First-principles data

r²SCAN predicts that AlZnY (Ima2) has an energy above hull of 14 meV/atom, a cohesive energy of 3.57 eV/atom, a states at Fermi level of 0.45 per eV per atom, an unenhanced Sommerfeld coefficient of 3.18 mJ/(mol K²) and a density of 4.90 g/cm³.
r²SCAN gives Pd$_2$ScBa (P4/mmm) an energy above hull of 80 meV/atom, a cohesive energy of 4.23 eV/atom, a states at Fermi level of 0.46 per eV per atom, an unenhanced Sommerfeld coefficient of 4.32 mJ/(mol K²) and a density of 7.25 g/cm³.
r²SCAN predicts that Sn$_2$IrCa$_2$ (C2/m) has an energy above hull of 2 meV/atom, a cohesive energy of 4.25 eV/atom, a states at Fermi level of 0.53 per eV per atom, an unenhanced Sommerfeld coefficient of 6.30 mJ/(mol K²), a density of 6.66 g/cm³ and a formation energy with spin-orbit coupling of -0.683 eV/atom.
r²SCAN gives VMo11 (Immm) an energy above hull of 0.0 meV/atom, a cohesive energy of 5.59 eV/atom, a states at Fermi level of 0.50 per eV per atom, an unenhanced Sommerfeld coefficient of 14.2 mJ/(mol K²) and a density of 9.92 g/cm³.
r²SCAN gives Ga$_4$La$_3$Si$_4$ (C2/m) an energy above hull of 116 meV/atom, a cohesive energy of 4.36 eV/atom, a states at Fermi level of 0.36 per eV per atom, an unenhanced Sommerfeld coefficient of 9.2 mJ/(mol K²) and a density of 5.68 g/cm³.
r2SCAN+rVV10 predicts that CrP$_2$S$_7$ (C2) has an energy above hull of 80 meV/atom, a cohesive energy of 3.61 eV/atom, a states at Fermi level of 0.43 per eV per atom, an unenhanced Sommerfeld coefficient of 10.2 mJ/(mol K²) and a density of 2.31 g/cm³.
r2SCAN+rVV10 predicts that KPb4S5 (C2/m) has an energy above hull of 26 meV/atom, a cohesive energy of 3.61 eV/atom, a states at Fermi level of 0.47 per eV per atom, an unenhanced Sommerfeld coefficient of 11.0 mJ/(mol K²), a density of 6.54 g/cm³ and a formation energy with spin-orbit coupling of -0.646 eV/atom.
r²SCAN gives V$_2$NpTl$_3$S$_6$ (C2/m) an energy above hull of 43 meV/atom, a cohesive energy of 4.27 eV/atom, a states at Fermi level of 0.35 per eV per atom, an unenhanced Sommerfeld coefficient of 10.0 mJ/(mol K²), a density of 6.93 g/cm³ and a formation energy with spin-orbit coupling of -1.089 eV/atom.
r²SCAN gives ordered Ba$_{0.5}$Ca$_{0.5}$Ga$_2$ (Imm2) an energy above hull of 56 meV/atom, a cohesive energy of 3.11 eV/atom, a states at Fermi level of 0.16 per eV per atom, an unenhanced Sommerfeld coefficient of 1.14 mJ/(mol K²) and a density of 5.34 g/cm³.
r2SCAN+rVV10 predicts that Ca$_2$SbS (R$\bar{3}$m) has an energy above hull of 108 meV/atom, a cohesive energy of 4.25 eV/atom, a states at Fermi level of 0.37 per eV per atom, an unenhanced Sommerfeld coefficient of 3.48 mJ/(mol K²), a density of 3.64 g/cm³ and a formation energy with spin-orbit coupling of -1.682 eV/atom.
r²SCAN predicts that CdCaGe (P$\bar{6}$2m) has an energy above hull of 0.0 meV/atom, a cohesive energy of 2.92 eV/atom, a states at Fermi level of 0.04 per eV per atom, an unenhanced Sommerfeld coefficient of 0.30 mJ/(mol K²) and a density of 5.43 g/cm³.
r²SCAN gives Zn$_3$IrCa$_2$ (R$\bar{3}$m) an energy above hull of 27 meV/atom, a cohesive energy of 3.03 eV/atom, a states at Fermi level of 0.58 per eV per atom, an unenhanced Sommerfeld coefficient of 8.28 mJ/(mol K²), a density of 7.05 g/cm³ and a formation energy with spin-orbit coupling of -0.406 eV/atom.